1. C1 N1 Nb1 W1 (P3m1, no. 156): DFT-PBE cell volume 43.18 Å³, number of atoms in the cell 4, volume per atom 10.79 Å³
2. CaF2 (Pnma): SevenNet-l3i5+D3(BJ) (machine-learned potential) cell volume 150.2 Å³, number of formula units Z 4
3. In2 K2 S3 Te1 (C2, no. 5): DFT-PBEsol unit cell volume 499.7 Å³, number of formula units Z 2
4. Bi1 Cr1 F6 (R-3, no. 148): DFT-r2SCAN (remark: doubtful: two programs disagree under PBEsol) volume of the unit cell (hexagonal axes) 351.3 Å³, number of formula units Z 3, volume per atom 14.64 Å³
5. Zn4HfGeO8 (C2/m): SevenNet-l3i5 (machine-learned potential) unit cell volume 324.1 Å³, number of atoms in the cell 28
6. zincblende zinc sulfide (F-43m, no. 216): revTPSS conventional cell volume 158.6 Å³, number of formula units Z 4
7. La5 Sb3 (P63/mcm, no. 193): DFT-r2SCAN unit cell volume 530.7 Å³, number of atoms in the cell 16
8. F6 Na1 Rb2 Rh1 (Fm-3m, no. 225): DFT-PBE cell volume V (Z = 4) 647.6 Å³, volume per atom 16.19 Å³
9. Al1 C4 Si1 Ti6 (P-6m2, no. 187): MACE-MPA-0 (machine-learned potential) cell volume (Z = 1) 148.2 Å³
10. B1 Ga4 P5 (R3m, no. 160): DFT (LDA) conventional cell volume (hexagonal axes, Z = 3) 545.4 Å³
11. InAlO3 (R-3c): SevenNet-l3i5 (machine-learned potential) unit cell volume (hexagonal axes) 307.8 Å³, number of atoms in the cell 30
12. zabuyelite (lithium carbonate): AM05 cell volume V 240.0 Å³, number of atoms in the cell 24
13. N1 O2 Sc1 Ti1 (I212121, no. 24): DFT-HSE06 unit cell volume 213.7 Å³, number of formula units Z 4, volume per atom 10.68 Å³
14. carbon dioxide (Pa-3, no. 205): r2SCAN+D3(BJ) conventional cell volume (12 atoms) 162.3 Å³
15. RbNaLi2Se2 (P4mm): DFT-PBEsol cell volume 143.6 Å³, number of formula units Z 1
16. C3 Mo1 Nb1 Ta1 (P-3m1, no. 164): DFT-HSE06 unit-cell volume (Z = 2) 128.6 Å³, volume per atom 10.71 Å³
17. K2NaSmCl6 (Fm-3m): DFT-PBEsol unit cell volume (Z = 4) 1199 Å³
18. Ge2 Pb1 Se3 (P21/m, no. 11): DFT-PBEsol volume of the conventional unit cell (Z = 2) 285.6 Å³
19. Fe1 Ni2 (Pnma, no. 62): DFT-r2SCAN conventional cell volume 132.2 Å³, number of atoms in the cell 12, volume per atom 11.02 Å³
20. Na2Ti3O7 (P21/m): PET-OMat (a learned potential that was trained on PBE), at its own relaxed structure and not DFT's volume of the conventional unit cell (Z = 2) 299.5 Å³, volume per atom 12.48 Å³
21. Ag1 Ir1 Pt1 Sc1 (F-43m, no. 216): DFT-PBEsol volume of the conventional unit cell 256.9 Å³, number of formula units Z 4, volume per atom 16.06 Å³
22. CrSnS2 (Cm): r2SCAN+rVV10 volume of the unit cell (8 atoms) 161.3 Å³, volume per atom 20.16 Å³
23. As1 Er1 Pt1 (P63/mmc, no. 194): DFT-r2SCAN cell volume 235.4 Å³, number of formula units Z 4, volume per atom 19.62 Å³
24. Ag2 As2 Ba1 (P4/mmm, no. 123): rSCAN volume of the conventional unit cell 120.0 Å³, number of formula units Z 1, volume per atom 24.00 Å³
25. Be8 Cd7 Ge16 Hg1 P32 (I-4, no. 82): r2SCANh unit-cell volume 2531 Å³, number of formula units Z 2
26. Pb2 Pd1 (I4/mcm, no. 140): DFT-PBE unit cell volume (Z = 4) 291.0 Å³, volume per atom 24.25 Å³
27. CsPbCl2Br perovskite (P4/mmm, no. 123): DFT-PBEsol unit-cell volume (Z = 1) 185.7 Å³
28. Ge2 Pt3 (Ibam, no. 72): DFT-r2SCAN unit-cell volume 333.4 Å³, number of formula units Z 4
29. Ta6Zn2GaAl3 (C2): BEEF-vdW volume of the unit cell (24 atoms) 398.7 Å³
30. Fe31 Hf1 Pd32 (I4/mmm, no. 139): DFT-r2SCAN cell volume V (128 atoms) 1769 Å³, volume per atom 13.82 Å³
31. Ag2 Sr1 Te2 (P-3m1, no. 164): PET-OMat-S (machine-learned potential) unit-cell volume (5 atoms) 149.3 Å³, volume per atom 29.86 Å³
32. Ga16 Pd7 Zr6 (Fm-3m, no. 225): DFT-r2SCAN unit-cell volume (116 atoms) 1933 Å³